Compound  Symmetry  Method  Result
BaPt2ZnGa  I-4m2  r²SCAN  cell volume 211.0 Å³; number of atoms in the cell 10
MnPd2F6  P21  r2SCAN+U  cell volume (Z = 2) 245.7 Å³
SiTeS  C2/m  r2SCAN+rVV10  unit-cell volume (Z = 4) 358.1 Å³
NaLiBi2O6  R3  PBEsol  volume of the unit cell (hexagonal axes) 378.2 Å³; number of formula units Z 3; volume per atom 12.61 Å³
Ti4Ni4GeSi3  Pm  MACE-MPA-0 (machine-learned potential)  unit cell volume 161.7 Å³; number of formula units Z 1
InGaS2  I222  LDA  volume of the conventional unit cell 344.2 Å³; number of formula units Z 4
ordered Ge0.25Si0.75  Cmme  MACE-MPA-0 (machine-learned potential)  volume of the conventional unit cell 354.4 Å³; number of atoms in the cell 16
CeH2P2O6  P-3m1  HSE06+D3  unit cell volume 155.5 Å³; number of atoms in the cell 11
BaCdAsF  P4/nmm  r²SCAN  unit-cell volume (Z = 2) 187.6 Å³
C2Ge7Si3  P3m1  PET-OMat-S (machine-learned potential)  unit cell volume (12 atoms) 225.2 Å³
V4Ru8Ga3Si  Pmmm  MACE-MPA-0 (machine-learned potential)  volume of the conventional unit cell (16 atoms) 216.7 Å³
Sn2SiGeO8  I-4m2  HSE06  unit-cell volume 262.5 Å³; number of formula units Z 2